Simulation summary

Task: estimate the r²SCAN+U result for strontium yttrium cobalt oxide (Sr<sub>3</sub>YCoO<sub>6</sub>) [R-3c] (calculated at 300 K).
Answer: single-grain lattice thermal conductivity κ<sub>l</sub> (a axis, 100 nm grain) 4.2 W/(m K), intragrain lattice thermal conductivity along b for a grain size of 100 nm 4.2 W/(m K) and intragranular κ<sub>lat</sub> along the c axis (grain size 100 nm) 6.8 W/(m K)

Q: What does r²SCAN give for chalcocyanite (CuSO<sub>4</sub>)?
A: The mean Cu on-site force constant is 186 N/m, the mean S on-site force constant is 1180 N/m and the mean O on-site force constant is 365 N/m.

Task: estimate the r²SCAN result for lanthanum ruthenium gallium germanide (La<sub>2</sub>RuGa<sub>2</sub>Ge<sub>4</sub>) [I4/mmm].
Answer: bulk modulus K 94 GPa

Task: estimate the r²SCAN result for chromium palladium phosphide (CrPdP) [P-62m].
Answer: chromium site moment 3.23 μ_B and palladium site moment -0.10 μ_B